Bi2CaO4 (space group C2/m), conduction electrons by r²SCAN+SOC -> largest ratio of power factor to scattering time at 300 K 3.6 ×10¹⁰ W/(m K² s), largest ratio of power factor to scattering time at 600 K 9.9 ×10¹⁰ W/(m K² s), largest ratio of power factor to scattering time at 900 K 18 ×10¹⁰ W/(m K² s)
La2Ti2O7 (space group P21), holes by HSE06+SOC (remark: The holes are so heavy that they may hop rather than move in bands, which the calculation assumes) -> largest ratio of power factor to scattering time at 300 K 4.6 ×10¹⁰ W/(m K² s), largest ratio of power factor to scattering time at 600 K 5.4 ×10¹⁰ W/(m K² s)
h-InYO3, p-type transport by HSE06+SOC -> largest ratio of power factor to scattering time at 300 K 28 ×10¹⁰ W/(m K² s), largest ratio of power factor to scattering time at 600 K 42 ×10¹⁰ W/(m K² s)
L-SbOF (space group Pnma), p-type transport by HSE06+SOC -> largest ratio of power factor to scattering time at 300 K 6.4 ×10¹⁰ W/(m K² s), largest ratio of power factor to scattering time at 600 K 16 ×10¹⁰ W/(m K² s), largest ratio of power factor to scattering time at 900 K 26 ×10¹⁰ W/(m K² s)
MgCaGeO4 olivine, conduction electrons by r²SCAN+SOC -> largest ratio of power factor to scattering time at 300 K 2.7 ×10¹⁰ W/(m K² s), largest ratio of power factor to scattering time at 600 K 7.6 ×10¹⁰ W/(m K² s), largest ratio of power factor to scattering time at 900 K 14 ×10¹⁰ W/(m K² s)
SnBeSb2 (space group I-42d), p-type transport by HSE06+SOC -> (PF/τ)_max (600 K, abs(S) ≥ 100 μV/K) 14 ×10¹⁰ W/(m K² s), (PF/τ)_max (900 K, abs(S) ≥ 100 μV/K) 29 ×10¹⁰ W/(m K² s)
Mo2AlLiO8 (space group P-1), p-type transport by HSE06+SOC (remark: The holes are so heavy that they may hop rather than move in bands, which the calculation assumes) -> largest ratio of power factor to scattering time at 300 K 9.1 ×10¹⁰ W/(m K² s), largest ratio of power factor to scattering time at 600 K 11 ×10¹⁰ W/(m K² s), largest ratio of power factor to scattering time at 900 K 12 ×10¹⁰ W/(m K² s)
hexagonal ZrO (space group P-62m), electrons by HSE06+SOC -> largest ratio of power factor to scattering time at 300 K 1.0 ×10¹⁰ W/(m K² s), largest ratio of power factor to scattering time at 600 K 3.1 ×10¹⁰ W/(m K² s), largest ratio of power factor to scattering time at 900 K 8.0 ×10¹⁰ W/(m K² s)